- tetragonal ZrCu6Si2 (space group P4/mmm): r2SCAN unscreened plasma energy of free electrons 5.10 eV, least unscreened plasma energy over polarisations 4.90 eV, lowest plasmon 16.90 eV, plasmonic quality −ε1/ε2 at 633 nm 0.30, sunlight absorbed by an opaque piece 36 %, daylight through a 10 nm film 31 %
- monoclinic TiNbNi2 (space group Pm), spin-paired calculation: r2SCAN formation energy -0.30 eV/atom
- hexagonal Hf3C2S (space group P6_3/mmc): r2SCAN bulk modulus 199 GPa
- orthorhombic BaMgSnSb2 (space group Cmc2_1), n-type conduction: r2SCAN + spin-orbit coupling (remark: The undoped crystal's own electrons and holes change the coefficient by 10 μV/K or more up to 10²⁰ per cm³ at 300 K, up to 10²⁰ at 600 K and up to 10²⁰ at 900 K, and the second set's often at heavier doping and lower temperature too. Those values hang on the overlap, and on giving electrons and holes the same relaxation time. r2SCAN can close a real gap. HSE06 gives these bands no gap) Seebeck coefficient at 300 K (doping 1e+18 per cm³) -4 μV/K, Seebeck coefficient at 300 K (doping 1e+19 per cm³) -5 μV/K, Seebeck coefficient at 300 K (doping 1e+20 per cm³) -7 μV/K, Seebeck coefficient at 300 K (doping 1e+21 per cm³) -15 μV/K
- Rb2NaLiS2 (space group Ibam): HSE06 calculated band gap 3.68 eV
- orthorhombic Rb2LiPuBr5 (space group Cmc2_1): r2SCAN+U net magnetic moment 0.67 μB/atom
- rhombohedral Fr4MnSb2Cl12 (space group R-3m): r2SCAN+U+rVV10 energy above hull 0.0 meV/atom, density 4.49 g/cm³, formation energy with spin-orbit coupling -1.708 eV/atom
- orthorhombic MgScRhO4 (space group Imma), at T = 300 K: r2SCAN frequency below which heat is carried in 100 nm grains (50%) 113 cm-1, frequency below which heat is carried in 100 nm grains (90%) 242 cm-1
- tetragonal BaZn2Si2 (space group I4/mmm): r2SCAN (remark: without LO-TO splitting) highest zone-center phonon frequency 373 cm-1
- orthorhombic MgZn5Ga2 (space group Immm): r2SCAN states at the Fermi level per eV per atom of its element (Zn 3d) 0.010, states at the Fermi level per eV per atom of its element (Ga 4s) 0.046, states at the Fermi level per eV per atom of its element (Ga 4p) 0.44
- cubic Fe(110)/rock-salt MgO(100), lattice match 2: r2SCAN+rVV10 (remark: this method failed a lab check: work of separation) work of separation 0.929 J/m²
- monoclinic EuGa2(SeO3)4 (space group P2/m): r2SCAN mean Bader basin volume (Eu) 19.0 Å³, mean Bader basin volume (Ga) 6.9 Å³, mean Bader basin volume (Se) 14.6 Å³, mean Bader basin volume (O) 14.4 Å³
- orthorhombic Pt3Au6Zn2Hg (space group Cmm2): LDA density of states within about 0.4 eV of the Fermi level 0.315 states/eV per atom
- tetragonal Mg4ZnS5 (space group I-4m2): PET-OMat-S (machine-learned potential) volume 22.5 Å³/atom
- KHgF (space group P4/nmm): r2SCAN+rVV10 mean electron effective mass 0.37 m_e
- monoclinic Na2AgSbCl8 (space group P2/m): r2SCAN+rVV10 mean Bader charge (Na) 0.89 e, mean Bader charge (Ag) 0.60 e, mean Bader charge (Sb) 2.35 e, mean Bader charge (Cl) -0.59 e
- Ga4TiO8 (space group C2/m), at 300 K: r2SCAN median free path (heat carriers) 29 nm, median speed (heat carriers) 3.5 km/s, median lifetime (heat carriers) 7.1 ps
- hexagonal lanthanum oxysulfide: r2SCAN energy above hull 0.0 meV/atom, cohesive energy 6.76 eV/atom, density 5.72 g/cm³; vs experiment: density = 5730 kg/m³
- tetragonal TiPt12In3 (space group P4/mmm): r2SCAN nearest neighbours (Pt–Pt) 2.74 Å, nearest neighbours (Ti–Pt) 2.74 Å, nearest neighbours (Pt–In) 2.82 Å
- orthorhombic Nd2US5 (space group Pnma), (001) facet, top layer S, then 3 S: r2SCAN surface energy 0.52 J/m2
- YBiV2O8 (space group I-4m2), electrons: r2SCAN + spin-orbit coupling Seebeck coefficient at 900 K (doping 1e+18 per cm³) -789 μV/K, Seebeck coefficient at 900 K (doping 1e+19 per cm³) -591 μV/K, Seebeck coefficient at 900 K (doping 1e+20 per cm³) -392 μV/K, Seebeck coefficient at 900 K (doping 1e+21 per cm³) -193 μV/K
- monoclinic CsPuIrO6 (space group C2/m): r2SCAN volume 16.4 Å³/atom
- tetragonal UPtGa5 (space group P4/mmm): r2SCAN states at the Fermi level 0.41 per eV per atom
- tetragonal Cs3RhCl7 (space group P4/mbm): r2SCAN+rVV10 net magnetic moment 0.00 μB/atom
- orthorhombic NiRhSn2 (space group Pnnm): r2SCAN shear modulus 48.5 GPa, Young's modulus 130 GPa, Poisson ratio 0.34, density 9.11 g/cm³, hydrostatic bulk modulus 135 GPa, universal anisotropy index 1.8
- monoclinic C7H5Br2NS (space group P2_1/c): HSE06 calculated band gap 3.82 eV
- alpha-cesium molybdate: r2SCAN (remark: without LO-TO splitting) highest zone-center phonon frequency 907 cm-1
- NaAlSiSe4 (space group I-4), on the lattice of AgAlSiSe4: HSE06 mean distance to the nearest neighbour 2.356 Å, mean distance from the Na site to its 4 nearest neighbours 2.735 Å
- Ca4AsNSe (space group I4mm), electrons: r2SCAN + spin-orbit coupling Seebeck coefficient at 300 K (doping 1e+18 per cm³) -394 μV/K, Seebeck coefficient at 300 K (doping 1e+19 per cm³) -205 μV/K, Seebeck coefficient at 300 K (doping 1e+20 per cm³) -65 μV/K
- orthorhombic ZnAlON (space group Pca2_1), (010) facet, top layer ZnO, then AlN: r2SCAN outer atoms move out from slab middle (Zn) -0.18 Å, outer atoms move out from slab middle (O) 0.00 Å
- cubic scandium oxide (space group Ia-3), complex of a substitutional Si impurity at the Sc site and a substitutional Zr impurity at the Sc site (SiSc–ZrSc): HSE06 transition level above valence band (+2/+1) 4.75 eV, transition level below conduction band (+2/+1) 0.94 eV, transition level above valence band (+1/0) 4.77 eV, transition level below conduction band (+1/0) 0.93 eV, transition level above valence band (0/-1) 5.34 eV, transition level below conduction band (0/-1) 0.35 eV
- Fm-3m CaO(100) on P-4m2 Ga2AsP(001) [zincblende (100)]: r2SCAN+rVV10 with HSE06 band edges valence offset (film less substrate) -3.15 eV, conduction offset (film less substrate) 0.403 eV